Computed values

crystal  space group  theory  permittivity at 633 nm (ε1)  permittivity at 633 nm (ε2)
RbAg4Br7  Immm  r²SCAN+rVV10  0.10  0.98
Sc8Te  I4/mmm  r²SCAN  -2.6  14
Ca2RuIr3Ga4  P-4m2  r²SCAN  -7.4  23
Mg4NiPd3  R-3m  r²SCAN  -11  12
BaLaAgSi3  Fmmm  r²SCAN  12  14
Ga2RhSr6  P-62m  r²SCAN  -8.2  12
GeNi2Sc2  C2/c  r²SCAN  -0.96  17
Au3Ga4Si2Sr2  Cmmm  r²SCAN  -2.8  15